{"compound": "GaPO4", "space_group": "C2221", "method": "r²SCAN", "static dielectric constant": 5, "experimental value": "GaPO4 (P3121): static permittivity = 6.6 (along c, constant stress)"}
{"compound": "Nd2TiO2Se3", "space_group": "C2221", "method": "r²SCAN", "static dielectric constant": 24}
{"compound": "ordered AlP0.25As0.5Sb0.25", "space_group": "Pmm2", "system": "biaxially strained by +3% in the (001) plane, cell otherwise fixed", "method": "GGA-PBEsol", "remark": "doubtful", "static dielectric constant": 13}
{"compound": "Li2GeS3", "space_group": "Cmc21", "method": "r²SCAN", "static dielectric constant": 7}
{"compound": "ZnSe", "space_group": "P63mc", "system": "with the lattice vectors of ZnS", "method": "GGA-PBE", "static dielectric constant": 9, "experimental value": "unstrained ZnSe (F-43m): static permittivity = 9 (radar frequency)"}
{"compound": "NaSbF6", "space_group": "Fm-3m", "method": "GGA-PBEsol", "static dielectric constant": 3}
{"compound": "Sc2InN3", "space_group": "P-3m1", "system": "with the lattice vectors of Sc2GaN3", "method": "GGA-PBEsol", "static dielectric constant": 32}
{"compound": "MgGa2GeN4", "space_group": "I-4", "method": "GGA-PBEsol", "static dielectric constant": 10}
{"compound": "LiScO2", "space_group": "I41/amd", "method": "r²SCAN", "static dielectric constant": 23}
{"compound": "YScIn2N4", "space_group": "R-3m", "method": "GGA-PBEsol", "static dielectric constant": 44}
{"compound": "monoclinic CuF2", "method": "PBEsol+U", "static dielectric constant": 6}
{"compound": "KIn2F7", "space_group": "Cmmm", "method": "r²SCAN", "static dielectric constant": 9}
{"compound": "Li3ScBr6", "space_group": "C2/m", "method": "r²SCAN", "static dielectric constant": 12}
{"compound": "anatase-type SnO2", "space_group": "I41/amd", "system": "-4.5% biaxial strain in the (100) plane", "method": "GGA-PBEsol", "static dielectric constant": 10, "experimental value": "unstrained SnO2 (cassiterite, P42/mnm): static permittivity = 14 (natural mineral, dielectric-liquid separation method)"}
{"compound": "CaBe2CS", "space_group": "P3m1", "system": "+1.2% (0001) biaxial strain", "method": "GGA-PBE", "static dielectric constant": 15}
{"compound": "CsSbS2", "space_group": "C2/c", "method": "r2SCAN+rVV10", "static dielectric constant": 13}
{"compound": "RbNaZnTe2", "space_group": "C2/m", "method": "r2SCAN+rVV10", "static dielectric constant": 7}
{"compound": "Tl2HgBr4", "space_group": "P21", "method": "r2SCAN+rVV10", "static dielectric constant": 14}
{"compound": "BaZnF4", "space_group": "Cmc21", "method": "r²SCAN", "static dielectric constant": 12}
{"compound": "Mg5Zn2O7", "space_group": "C2/m", "method": "GGA-PBEsol", "static dielectric constant": 14}
{"compound": "InAlO3", "space_group": "R3m", "system": "with the lattice vectors of GaAlO3", "method": "PBE+D3(BJ)", "remark": "doubtful", "static dielectric constant": 20}
{"compound": "cubic CdF2", "system": "-3.6% (001) biaxial strain", "method": "PBEsol+D3(BJ)", "static dielectric constant": 7, "experimental value": "unstrained CdF2 (fluorite, Fm-3m): static permittivity = 8.33 (298 K)"}
{"compound": "Si2As2O", "space_group": "Cmc21", "method": "GGA-PBE", "static dielectric constant": 11}
{"compound": "NaYSe2", "space_group": "R-3m", "method": "r²SCAN", "static dielectric constant": 13}